{"formula": "C4H6B12Cs2I12N2", "sg": "C2/m", "xc": "HSE06", "calculated band gap [eV]": 2.81}
{"formula": "CaTaIr2Al", "sg": "I-4m2", "xc": "r2SCAN", "median phonon energy weighted by contribution to the resistivity at 77 K [meV]": 8.8}
{"formula": "Ba6Au2N", "sg": "No. 14", "xc": "r2SCAN", "electronic density of states at the Fermi level N(EF) [per eV per atom]": 0.73}
{"formula": "ordered Ti0.5Zr0.5C", "sg": "No. 166", "xc": "PBEsol", "min. optical phonon freq. at Γ (imag. as negative) [1/cm]": 225.3, "phonon-limited basal-plane resistivity at room temperature [μΩ·cm]": 16.50, "phonon-limited resistivity along the c axis at room temperature [μΩ·cm]": 14.21, "electron-phonon coupling constant λ": 0.195, "average distance an electron travels between collisions at room temperature [nm]": 19.32}
{"formula": "ordered Hg0.25Cd0.75Se", "sg": "No. 31", "xc": "HSE06", "calculated Eg (direct) [eV]": 1.14, "calculated band gap with SOC [eV]": 1.01, "calculated SOC-corrected minimum direct gap [eV]": 1.01}
{"formula": "tungsten dinitride(10-13)", "sg": "No. 181", "xc": "r2SCAN", "remark": "may be polar", "surface energy [J/m2]": 1.61}
{"formula": "In0.125Ga0.875N/In0.375Ga0.625N on In0.125Ga0.875N(0001)", "xc": "HSE06 + SOC", "remark": "this method failed a lab check: barrier for holes", "VBO (In0.125Ga0.875N − In0.375Ga0.625N) [eV]": -0.241}
{"formula": "MnFeB3", "sg": "Cmcm", "case": "u: 7.2, double counting: fixed, bands: pbesol, kelvin: 600", "xc": "PBEsol+DMFT at 600 K with U = 7.2 eV and a fixed double counting, paramagnetic", "band gap of the paramagnetic state from DMFT [eV]": 0.0, "maximum single-axis long-lived local moment of the paramagnetic phase from DMFT [Bohr magnetons]": 1.54, "largest DMFT instantaneous on-site magnetic moment (z component) [Bohr magnetons]": 2.36}